Simulation summary

crystal & space group & case & theory & remark & result \\
\hline
orthorhombic Li4CaB10O16(OH)4 & Pnc2 & vacancy on the O sublattice, 4c (0.39, 0.09, 0.06) & r²SCAN with HSE06 band edges & further charges may be stable & ZPL energy for electron capture by the +2 charge state 3.57 eV; classical electron capture barrier for charge state +2 0.03 eV \\
tetragonal SrHfO3 & I4/mcm & Ni on Hf's site & r²SCAN with HSE06 band edges & further charges may be stable; The perfect crystal gains by a distortion that a defect or a carrier set off in another calculation, so it is probably unstable at 0 K, and these numbers are for the undistorted form & ZPL energy for electron capture by the -1 charge state 3.66 eV; dFC (electron capture, initial charge state -1) 1.18 eV; mean energy of the phonons coupled to electron capture by a center of charge -1 74 meV; lower limit of the Huang-Rhys parameter for electron capture at q = -1 16.0; classical electron capture barrier for charge state -1 1.30 eV; photoluminescence peak energy for radiative recombination of a conduction-band electron with the defect in charge state -1 2.48 eV \\
beta-Ga2O3 & - & O self-interstitial & r²SCAN with HSE06 band edges & - & ZPL energy for electron capture by the +1 charge state 2.82 eV; dFC (electron capture, initial charge state +1) 1.50 eV; mean energy of the phonons coupled to electron capture by a center of charge +1 61 meV; lower limit of the Huang-Rhys parameter for electron capture at q = +1 24.8; classical electron capture barrier for charge state +1 0.29 eV; photoluminescence peak energy for radiative recombination of a conduction-band electron with the defect in charge state +1 1.32 eV \\
monoclinic MgTeO4 & P2/c & Mg-on-Te antisite defect & r²SCAN with HSE06 band edges & further charges may be stable & ZPL energy for electron capture by the 0 charge state 2.13 eV; classical electron capture barrier for charge state 0 0.02 eV \\
cubic In3GaP4 & P-43m & vacancy on the P sublattice & r²SCAN with HSE06 band edges & further charges may be stable & ZPL for capture of a valence-band hole (initial charge state -1) 1.06 eV; structural relaxation energy after a defect of charge -1 captures a hole 0.51 eV; average phonon energy ⟨ħω⟩ for hole trapping at a defect of charge -1 13 meV; lower bound on the Huang–Rhys factor S for hole capture in charge state -1 38.9; classical barrier ΔEb for non-radiative hole capture in the -1 charge state 0.15 eV; emission maximum assuming radiative hole capture by a center of charge -1 0.55 eV \\
rhombohedral ZnTiF6 & R-3 & vacancy on the F sublattice & r²SCAN with HSE06 band edges & - & ZPL for capture of a valence-band hole (initial charge state 0) 5.48 eV; structural relaxation energy after a defect of charge 0 captures a hole 0.66 eV; average phonon energy ⟨ħω⟩ for hole trapping at a defect of charge 0 70 meV; lower bound on the Huang–Rhys factor S for hole capture in charge state 0 9.5; classical barrier ΔEb for non-radiative hole capture in the 0 charge state 8.77 eV; emission maximum assuming radiative hole capture by a center of charge 0 4.82 eV \\
hexagonal WMoSe4 & P-6m2 & Re on the W site & r²SCAN+rVV10 with HSE06 band edges & - & ZPL for capture of a valence-band hole (initial charge state 0) 1.06 eV; structural relaxation energy after a defect of charge 0 captures a hole 0.20 eV; average phonon energy ⟨ħω⟩ for hole trapping at a defect of charge 0 16 meV; lower bound on the Huang–Rhys factor S for hole capture in charge state 0 12.3; classical barrier ΔEb for non-radiative hole capture in the 0 charge state 0.95 eV; emission maximum assuming radiative hole capture by a center of charge 0 0.87 eV \\
orthorhombic GaVO4 & Cmcm & Si on the Ga site & r²SCAN with HSE06 band edges & further charges may be stable & ZPL for capture of a valence-band hole (initial charge state 0) 3.84 eV; average phonon energy ⟨ħω⟩ for hole trapping at a defect of charge 0 97 meV; emission maximum assuming radiative hole capture by a center of charge 0 3.23 eV \\
SrMg3TiN4 & I41/a & Al on Mg's site, site 16f at 0.02 0.41 0.06 & r²SCAN with HSE06 band edges & - & ZPL for capture of a valence-band hole (initial charge state 0) 3.18 eV; structural relaxation energy after a defect of charge 0 captures a hole 0.61 eV; average phonon energy ⟨ħω⟩ for hole trapping at a defect of charge 0 60 meV; lower bound on the Huang–Rhys factor S for hole capture in charge state 0 10.1; classical barrier ΔEb for non-radiative hole capture in the 0 charge state 2.73 eV; emission maximum assuming radiative hole capture by a center of charge 0 2.58 eV \\
NaBH4 & P42/nmc & interstitial Cu & r²SCAN with HSE06 band edges & further charges may be stable & ZPL for capture of a valence-band hole (initial charge state -1) 5.92 eV; structural relaxation energy after a defect of charge -1 captures a hole 1.37 eV; average phonon energy ⟨ħω⟩ for hole trapping at a defect of charge -1 70 meV; lower bound on the Huang–Rhys factor S for hole capture in charge state -1 19.6; emission maximum assuming radiative hole capture by a center of charge -1 4.55 eV \\
Na2LuMoO4(PO4) & Ibca & F on O's site, site 16f at 0.04 0.13 0.77 & r²SCAN with HSE06 band edges & - & ZPL for capture of a valence-band hole (initial charge state 0) 3.97 eV; structural relaxation energy after a defect of charge 0 captures a hole 1.78 eV; average phonon energy ⟨ħω⟩ for hole trapping at a defect of charge 0 54 meV; classical barrier ΔEb for non-radiative hole capture in the 0 charge state 0.68 eV; emission maximum assuming radiative hole capture by a center of charge 0 2.19 eV; emission FWHM at 300 K for hole capture in charge state 0 0.83 eV \\
NZP-type SrZr4(PO4)6 & - & Zr-on-Sr antisite defect & r²SCAN with HSE06 band edges & - & ZPL for capture of a valence-band hole (initial charge state +1) 3.47 eV; structural relaxation energy after a defect of charge +1 captures a hole 1.50 eV; average phonon energy ⟨ħω⟩ for hole trapping at a defect of charge +1 64 meV; classical barrier ΔEb for non-radiative hole capture in the +1 charge state 0.65 eV; emission maximum assuming radiative hole capture by a center of charge +1 1.97 eV; emission FWHM at 300 K for hole capture in charge state +1 0.79 eV \\
tetragonal Sr2MgMoO6 & - & Nb on the Mo site & r²SCAN with HSE06 band edges & - & ZPL energy for electron capture by the 0 charge state 2.62 eV; dFC (electron capture, initial charge state 0) 1.05 eV; mean energy of the phonons coupled to electron capture by a center of charge 0 50 meV; lower limit of the Huang-Rhys parameter for electron capture at q = 0 21.0; classical electron capture barrier for charge state 0 0.58 eV; photoluminescence peak energy for radiative recombination of a conduction-band electron with the defect in charge state 0 1.57 eV \\
wurtzite-derived CdGeN2 & - & vacancy on the Cd sublattice & r²SCAN with HSE06 band edges & - & ZPL energy for electron capture by the -1 charge state 0.90 eV; dFC (electron capture, initial charge state -1) 0.56 eV; mean energy of the phonons coupled to electron capture by a center of charge -1 54 meV; lower limit of the Huang-Rhys parameter for electron capture at q = -1 10.3; classical electron capture barrier for charge state -1 0.05 eV \\
monoclinic C2H9BKN & P2_1/c & vacancy on the B sublattice & r²SCAN+rVV10 with HSE06 band edges & - & ZPL for capture of a valence-band hole (initial charge state 0) 2.87 eV; structural relaxation energy after a defect of charge 0 captures a hole 0.64 eV; average phonon energy ⟨ħω⟩ for hole trapping at a defect of charge 0 141 meV; classical barrier ΔEb for non-radiative hole capture in the 0 charge state 1.92 eV; emission maximum assuming radiative hole capture by a center of charge 0 2.22 eV \\
beta-Si3N4 & P63/m & Mg on Si's site & hybrid DFT (HSE06) & further charges may be stable & ZPL energy for electron capture by the -1 charge state 4.31 eV; dFC (electron capture, initial charge state -1) 0.89 eV; mean energy of the phonons coupled to electron capture by a center of charge -1 92 meV; lower limit of the Huang-Rhys parameter for electron capture at q = -1 9.7; classical electron capture barrier for charge state -1 3.28 eV; photoluminescence peak energy for radiative recombination of a conduction-band electron with the defect in charge state -1 3.42 eV \\
orthorhombic Al4CO4 & Cmc2_1 & O self-interstitial & r²SCAN with HSE06 band edges & further charges may be stable & ZPL for capture of a valence-band hole (initial charge state -2) 3.37 eV; structural relaxation energy after a defect of charge -2 captures a hole 1.40 eV; emission maximum assuming radiative hole capture by a center of charge -2 1.96 eV; emission FWHM at 300 K for hole capture in charge state -2 0.71 eV \\
cubic Ba2AlNbO6 & Fm-3m & vacancy on the Ba sublattice & r²SCAN with HSE06 band edges & further charges may be stable & ZPL energy for electron capture by the -1 charge state 3.89 eV; dFC (electron capture, initial charge state -1) 1.04 eV; mean energy of the phonons coupled to electron capture by a center of charge -1 56 meV; lower limit of the Huang-Rhys parameter for electron capture at q = -1 18.4; classical electron capture barrier for charge state -1 1.95 eV; photoluminescence peak energy for radiative recombination of a conduction-band electron with the defect in charge state -1 2.85 eV \\
trigonal AlGeO3 & P-31m & N on the O site & r²SCAN with HSE06 band edges & - & ZPL energy for electron capture by the 0 charge state 2.59 eV; dFC (electron capture, initial charge state 0) 1.04 eV; mean energy of the phonons coupled to electron capture by a center of charge 0 69 meV; lower limit of the Huang-Rhys parameter for electron capture at q = 0 15.1; classical electron capture barrier for charge state 0 0.57 eV; photoluminescence peak energy for radiative recombination of a conduction-band electron with the defect in charge state 0 1.55 eV \\
monoclinic Sr4Bi2O9 & P2_1/c & vacancy on the Sr sublattice, Wyckoff 4e, x = 0.16, y = 0.0, z = 0.67 & r²SCAN with HSE06 band edges & - & ZPL for capture of a valence-band hole (initial charge state +1) 1.21 eV; classical barrier ΔEb for non-radiative hole capture in the +1 charge state 0.00 eV \\
monoclinic SrSn(PO4)2 & C2/c & vacancy on the O sublattice, Wyck. 8f, x/a = 0.05, y/b = 0.28, z/c = 0.1 & r²SCAN with HSE06 band edges & further charges may be stable & ZPL for capture of a valence-band hole (initial charge state +1) 3.33 eV \\
monoclinic Cs2Ba3Cu2Sb2S10 & C2/m & P on the S site, Wyckoff position 8j (0.06, 0.14, 0.74) & r²SCAN+rVV10 with HSE06 band edges & - & ZPL for capture of a valence-band hole (initial charge state -1) 1.40 eV; structural relaxation energy after a defect of charge -1 captures a hole 0.40 eV; average phonon energy ⟨ħω⟩ for hole trapping at a defect of charge -1 26 meV; lower bound on the Huang–Rhys factor S for hole capture in charge state -1 15.6; classical barrier ΔEb for non-radiative hole capture in the -1 charge state 0.63 eV; emission maximum assuming radiative hole capture by a center of charge -1 1.00 eV \\
RbTiO(PO4) & Pna21 & interstitial O & r²SCAN with HSE06 band edges & - & ZPL energy for electron capture by the +1 charge state 3.15 eV; dFC (electron capture, initial charge state +1) 1.44 eV; mean energy of the phonons coupled to electron capture by a center of charge +1 84 meV; lower limit of the Huang-Rhys parameter for electron capture at q = +1 17.2; classical electron capture barrier for charge state +1 0.50 eV; photoluminescence peak energy for radiative recombination of a conduction-band electron with the defect in charge state +1 1.70 eV \\
Ho2Si4CN6 & P21/c & V on Ho's site, site 4e at 0.16 0.09 0.42 & r²SCAN with HSE06 band edges & - & ZPL for capture of a valence-band hole (initial charge state -1) 2.36 eV; structural relaxation energy after a defect of charge -1 captures a hole 0.72 eV; average phonon energy ⟨ħω⟩ for hole trapping at a defect of charge -1 68 meV; lower bound on the Huang–Rhys factor S for hole capture in charge state -1 10.5; classical barrier ΔEb for non-radiative hole capture in the -1 charge state 0.94 eV; emission maximum assuming radiative hole capture by a center of charge -1 1.64 eV \\